Calculations on an interfacial Sn impurity occupying the Al, Ga or In site in the In0.5Al0.5P-on-In0.5Ga0.5P(001) heterostructure (impurity sheet density 1.55×10¹⁴ cm⁻²) with HSE06 yield an energy relative to the main interface site (in place of Ga, in the interior of In0.5Ga0.5P) of -0.02 eV, an energy relative to the main interface site (in place of Ga, in the fourth atomic layer of In0.5Ga0.5P) of 0.01 eV, an energy relative to the main interface site (in place of Ga, in the second atomic layer of In0.5Ga0.5P) of 0.00 eV and an energy relative to the main interface site (in place of In, in the interior of In0.5Al0.5P) of 0.00 eV. With HSE06, we obtain for germanium substitution for gallium at the NiAl(001)/GaAs(001) interface (impurity sheet density 1.56×10¹⁴ cm⁻²) (remark: an idealized interface; the same calculation in r2SCAN failed its lab check on Si and Ge) an energy relative to the main interface site (in place of Ga, in the interior of GaAs) of 0.78 eV, an energy relative to the main interface site (in place of Ga, in the fourth atomic layer of GaAs) of 0.32 eV and an energy relative to the main interface site (in place of Ga, in the second atomic layer of GaAs) of 0.00 eV. Calculations on interfacial gallium impurity on silicon lattice sites, WSi2(110) on Si(111) (impurity sheet density 1.95×10¹⁴ cm⁻²) with r²SCAN (remark: a nearly equal site gives another shift; the contact is strongly strained; an idealized interface; this method failed its lab check) yield an energy relative to the main interface site (in place of Si, in the interior of Si) of 0.76 eV, an energy relative to the main interface site (in place of Si, in the sixth atomic layer of Si) of 0.70 eV, an energy relative to the main interface site (in place of Si, in the third atomic layer of Si) of 0.51 eV, an energy relative to the main interface site (in place of Si, in the second atomic layer of Si) of 0.00 eV, an energy relative to the main interface site (in place of Si, in the first atomic layer of Si) of 0.08 eV and an energy relative to the main interface site (in place of Si, in the interior of WSi2) of 0.70 eV. With HSE06, we obtain for Si→C substitution at the TiN(001)/Si(001) junction interface (impurity sheet density 1.35×10¹⁴ cm⁻²) (remark: an idealized interface; the same calculation in r2SCAN failed its lab check) an energy relative to the main interface site (in place of Si, in the interior of Si) of 0.87 eV, an energy relative to the main interface site (in place of Si, in the third atomic layer of Si) of 0.38 eV and an energy relative to the main interface site (in place of Si, in the first atomic layer of Si) of 0.00 eV. With r²SCAN, we obtain for Ge_Ga at the Pd(001)/GaAs(001) interface (impurity sheet density 1.56×10¹⁴ cm⁻²) (remark: an idealized interface; this method failed its lab check on Si and Ge) an energy relative to the main interface site (in place of Ga, in the interior of GaAs) of 1.29 eV, an energy relative to the main interface site (in place of Ga, in the seventh atomic layer of GaAs) of 1.09 eV, an energy relative to the main interface site (in place of Ga, in the third atomic layer of GaAs) of 0.54 eV and an energy relative to the main interface site (in place of Ga, in the first atomic layer of GaAs) of 0.00 eV. With HSE06, we obtain for P in place of Ge or Si at the interface of Si0.5Ge0.5 on Si(110) (1.19×10¹⁴ per cm²) (remark: the alloy is an ordered stand-in) an energy relative to the main interface site (in place of Si, in the interior of Si) of 0.00 eV, an energy relative to the main interface site (in place of Si, in the third atomic layer of Si) of 0.01 eV, an energy relative to the main interface site (in place of Si, in the second atomic layer of Si) of 0.00 eV and an energy relative to the main interface site (in place of Ge, in the interior of Si0.5Ge0.5) of 0.01 eV. With HSE06, we obtain for PtSi(110) contact on Si0.5Ge0.5(111) with Bi at the Ge or Si site of the interface (impurity sheet density 1.25×10¹⁴ cm⁻²) (remark: a lone dopant may differ; an idealized interface; the same calculation in r2SCAN failed its lab check) an energy relative to the main interface site (in place of Ge, in the interior of Si0.5Ge0.5) of 1.15 eV, an energy relative to the main interface site (in place of Si, in the third atomic layer of Si0.5Ge0.5) of 0.34 eV, an energy relative to the main interface site (in place of Si, in the second atomic layer of Si0.5Ge0.5) of 0.05 eV, an energy relative to the main interface site (in place of Ge, in the first atomic layer of Si0.5Ge0.5) of 0.00 eV and an energy relative to the main interface site (in place of Si, in the interior of PtSi) of 2.15 eV. Calculations on an interfacial B impurity occupying the Al, Ga or In site in the In0.5Al0.5P-on-In0.5Ga0.5P(001) heterostructure (impurity sheet density 1.55×10¹⁴ cm⁻²) with HSE06 yield an energy relative to the main interface site (in place of Ga, in the interior of In0.5Ga0.5P) of 0.00 eV, an energy relative to the main interface site (in place of Ga, in the fourth atomic layer of In0.5Ga0.5P) of 0.00 eV, an energy relative to the main interface site (in place of Ga, in the second atomic layer of In0.5Ga0.5P) of 0.02 eV and an energy relative to the main interface site (in place of Al, in the interior of In0.5Al0.5P) of 0.08 eV. Calculations on F_i at the Al0.25Ga0.75As/GaAs(001) heterointerface (impurity sheet density 1.56×10¹⁴ cm⁻²) with r²SCAN yield an energy relative to the main interface site (as an interstitial, in the interior of GaAs) of 0.61 eV, an energy relative to the main interface site (as an interstitial, in the interface) of 0.00 eV and an energy relative to the main interface site (as an interstitial, in the interior of Al0.25Ga0.75As) of 0.03 eV. With HSE06, we obtain for Sn in place of Ge or Si at the interface of Si on Si0.75Ge0.25(001) (1.66×10¹⁴ per cm²) (remark: the alloy is an ordered stand-in) an energy relative to the main interface site (in place of Si, in the interior of Si0.75Ge0.25) of 0.01 eV, an energy relative to the main interface site (in place of Si, in the first atomic layer of Si0.75Ge0.25) of 0.01 eV, an energy relative to the main interface site (in place of Si, in the second atomic layer of Si) of 0.00 eV and an energy relative to the main interface site (in place of Si, in the interior of Si) of 0.02 eV.